{"formula": "MoNbHf", "sg": "No. 74", "xc": "optB86b-vdW", "near-Fermi-level density of states (DOS, window half-width ≈ 0.2 eV) [states/eV per atom]": 1.014}